DFT results

We ran DFT (r2SCAN) on Sr4CaNb3O12 (Im-3m) and found that its E_hull is 75 meV atom⁻¹, its cohesive energy is 6.26 eV atom⁻¹, its density of states at the Fermi level is 0.28 per eV per atom, its γ_band is 13.2 mJ/(mol K²) and its density ρ is 5.20 g/cc. When tetragonal Ga₁₀ZnLa₂ (I4/mmm, tetragonal) is calculated with DFT (r2SCAN), the E_hull is 8 meV atom⁻¹, the cohesive energy is 3.35 eV atom⁻¹, the density of states at the Fermi level is 0.26 per eV per atom, the γ_band is 7.9 mJ/(mol K²) and the density ρ is 6.71 g/cc. When tetragonal InZrMg₂ (P4/mmm, tetragonal) is calculated with DFT (r2SCAN), the E_hull is 0.0 meV atom⁻¹, the cohesive energy is 3.14 eV atom⁻¹, the density of states at the Fermi level is 0.46 per eV per atom, the γ_band is 4.36 mJ/(mol K²) and the density ρ is 4.94 g/cc. When monoclinic Ag₂Ca₃Ge₄ (C2/m, monoclinic) is calculated with DFT (r2SCAN), the E_hull is 42 meV atom⁻¹, the cohesive energy is 3.56 eV atom⁻¹, the density of states at the Fermi level is 0.38 per eV per atom, the γ_band is 8.01 mJ/(mol K²) and the density ρ is 5.22 g/cc. We ran PBEsol+DMFT on a tetragonal NiY₅Se₄(001) slab (I4/m, tetragonal) (11.4 Å thick) and found that its Sommerfeld coefficient is 23.23 mJ/(mol K²). We ran r2SCAN+U on monoclinic AlFeY₂O₆ (P2₁/c, monoclinic) and found that its vib. entropy (50 K) is 6 J/(mol K), its vib. entropy (100 K) is 33 J/(mol K), its vib. entropy (200 K) is 105 J/(mol K), its vib. entropy (298 K) is 172 J/(mol K), its vib. entropy (600 K) is 321 J/(mol K) and its vib. entropy (1000 K) is 442 J/(mol K). We ran DFT (r2SCAN) on tetragonal Ga₂RhNiY (I4̄m2, tetragonal) and found that its E_hull is 39 meV atom⁻¹, its cohesive energy is 4.70 eV atom⁻¹, its density of states at the Fermi level is 0.46 per eV per atom, its γ_band is 5.40 mJ/(mol K²) and its density ρ is 7.69 g/cc. We ran DFT (r2SCAN) on tetragonal ZnAu₂Zr₃ (P4/mmm, tetragonal) and found that its E_hull is 65 meV atom⁻¹, its cohesive energy is 4.67 eV atom⁻¹, its density of states at the Fermi level is 0.63 per eV per atom, its γ_band is 8.82 mJ/(mol K²), its density ρ is 10.39 g/cc and its formation energy E_f calculated with spin–orbit coupling (SOC) is -0.467 eV atom⁻¹. When tetragonal Sn₂Ag₂Y (P4/nmm, tetragonal) is calculated with DFT (r2SCAN), the E_hull is 112 meV atom⁻¹, the cohesive energy is 3.56 eV atom⁻¹, the density of states at the Fermi level is 0.30 per eV per atom, the γ_band is 3.55 mJ/(mol K²), the density ρ is 7.63 g/cc and the formation energy E_f calculated with spin–orbit coupling (SOC) is -0.289 eV atom⁻¹. When SnSi3O8 (Cmmm) is calculated with DFT (r2SCAN), the lowest q = 0 optical phonon frequency ν_opt (minus sign if imaginary) is 191.4 1/cm, the mean coefficient of linear thermal expansion at T = 300 K is 4.734 ×10⁻⁶ K⁻¹, the Grüneisen coefficient at a temperature of 300 K is 1.347, the CP(T = 300 K) is 184.7 J/(mol K) and the 298.15 K entropy is 127.2 J/(mol K). We ran DFT (r2SCAN) on GaCr3HfSe8 (R3m) and found that its isochoric heat capacity CV at T = 50 K is 90 J/(mol K), its isochoric heat capacity CV at T = 100 K is 203 J/(mol K), its isochoric heat capacity CV at T = 200 K is 283 J/(mol K), its isochoric heat capacity CV at T = 298 K is 304 J/(mol K), its isochoric heat capacity CV at T = 600 K is 320 J/(mol K) and its isochoric heat capacity CV at T = 1000 K is 322 J/(mol K). We ran DFT (r2SCAN) on La6IrZn5 (Cmmm) and found that its E_hull is 29 meV atom⁻¹, its cohesive energy is 3.58 eV atom⁻¹, its density of states at the Fermi level is 0.75 per eV per atom, its γ_band is 21.2 mJ/(mol K²), its density ρ is 7.25 g/cc and its formation energy E_f calculated with spin–orbit coupling (SOC) is -0.406 eV atom⁻¹.